First-principles data

Q: What does r2SCAN give for amorphous SiO2–BaO–Nb2O5 (54.2 mol% SiO2, 32.8 mol% BaO, 13 mol% Nb2O5) (remark: a learned potential made the glass)?
A: The static dielectric constant is 9.855.

Q: What does r2SCAN give for EuNi12B6 [R-3m]?
A: The largest sphere-integrated spin magnetic moment is 6.67 Bohr magnetons.

Q: What does r2SCAN give for Li2V2SeS5 [P1] (remark: doubtful)?
A: The directionally averaged hole effective mass (harmonic mean) is 1.627 m_e.

Task: estimate the r2SCAN result for YPb3 [Pm-3m].
Answer: N(EF) including spin-orbit coupling 0.77 per eV per atom

Q: What does r2SCAN give for HfMnGe [I4/mmm]?
A: The electric field gradient Vzz at Hf is -7.29 ×10²¹ V/m², the electric field gradient asymmetry η at the hafnium nucleus is 0.00, the size of the Hf NMR quadrupolar coupling CQ is 594 MHz, the highest-frequency Hf NQR line is 127 MHz, the electric field gradient Vzz at Mn is -1.30 ×10²¹ V/m² and the electric field gradient asymmetry η at the manganese nucleus is 0.56.

Task: estimate the r2SCAN result for K3AuO3 [P2_1/c].
Answer: potassium 3p occupation number per atom 5.9, barycentre of the filled part of the K 3p band referenced to the valence band edge Ev -13.06 eV, gold 5d occupation number per atom 8.8, barycentre of the filled part of the Au 5d band referenced to the valence band edge Ev -4.21 eV, oxygen 2p occupation number per atom 5.1 and barycentre of the filled part of the O 2p band referenced to the valence band edge Ev -1.88 eV

Task: estimate the r²SCAN + SOC result for conduction-band electrons in GeP2Se6 [R3] (remark: The undoped crystal's own electrons and holes change the coefficient by 10 μV/K or more up to 10¹⁸ per cm³ at 600 K and up to 10¹⁹ at 900 K, and the second set's often at heavier doping and lower temperature too. Those values hang on the gap, and on giving electrons and holes the same relaxation time. r2SCAN usually makes a gap too narrow. HSE06 gives these bands a gap of 1.01 eV).
Answer: Seebeck coefficient α for a doping density of 1e+18/cm³ at 900 K -236 μV/K, Seebeck coefficient α for a doping density of 1e+19/cm³ at 900 K -299 μV/K, Seebeck coefficient α for a doping density of 1e+20/cm³ at 900 K -212 μV/K and Seebeck coefficient α for a doping density of 1e+21/cm³ at 900 K -110 μV/K

Task: estimate the r²SCAN+U+rVV10 result for C10H18MnN4O10 [C2/m].
Answer: slope of Eg versus pressure -167 meV/GPa, computed derivative of the band gap with respect to ln V 3.69 eV, computed slope of the minimum direct gap vs. ln(V/V0) 3.57 eV, d ln μ/d ln V of the magnetic moment μ -0.01 and B 22.1 GPa

Q: What does r2SCAN give for VMn [Pm-3m]?
A: The rms atomic displacement of vanadium per Cartesian direction at 0 K is 0.039 Å and the rms atomic displacement of manganese per Cartesian direction at 0 K is 0.040 Å.

Task: estimate the r2SCAN result for SrSi6 [Cmcm].
Answer: bulk resistivity times mean free path along the axis where the product is largest 64.7 ×10⁻¹⁶ Ω m²

Q: What does r²SCAN+rVV10 give for C13H11NO [P-1]?
A: The NN H–N separation is 1.02 Å, the NN C–H separation is 1.08 Å, the NN C–O separation is 1.23 Å and the distance between nearest carbon atoms is 1.39 Å.

Task: estimate the r²SCAN+rVV10 result for C13H13AgN6O4 [P-1].
Answer: silver 4d occupation number per atom 9.9, barycentre of the filled part of the Ag 4d band referenced to the valence band edge Ev -2.16 eV, carbon 2p occupation number per atom 2.6, barycentre of the filled part of the C 2p band referenced to the valence band edge Ev -5.47 eV, oxygen 2p occupation number per atom 4.4 and barycentre of the filled part of the O 2p band referenced to the valence band edge Ev -4.06 eV